Calculated properties

According to r2SCAN, Ti2Cr4Si5 in Ibam has a magnetic moment of 0.00 μB/formula unit.
At the r2SCAN level, Ac3N2 in R-3m shows a total spin moment of 0.00 μB per formula unit.
At the r2SCAN level, BFO in Cm shows a net magnetic moment of 0.00 μB/formula unit.
At the r2SCAN level, CaCrF6 in R-3m (remark: another spin order may be lower) shows a total spin moment of 2.0 μB/formula unit.
According to r2SCAN, Ti3C2As in P63/mmc has a total magnetic moment per formula unit of 0.00 μB.
According to r2SCAN+rVV10, Ge7Se12Cl4 in P-4 has a magnetic moment of 0.00 μB/formula unit.
According to r2SCAN+rVV10, Mg2O(CN2) in C2/m has a magnetic moment of 0.00 μB per formula unit.
According to AM05, MnPt2Sn in Fm-3m (remark: another spin order may be lower) has a magnetic moment of 4.14 μB per formula unit.
According to optPBE-vdW, Ni3Au3Pd2 in C222 (remark: another spin order may be lower) has a magnetic moment of 1.87 μB/formula unit.
According to PW91, Ba3EuSi8 in Cmmm (remark: another spin order may be lower) has a magnetic moment of 6.82 μB per formula unit.
At the r2SCAN level, NaNi4H8 in C2/m shows a magnetic moment per formula unit of 0.00 μB.
According to PBEsol, BiGaO3 in R3c has a magnetic moment of 0.00 μB per formula unit.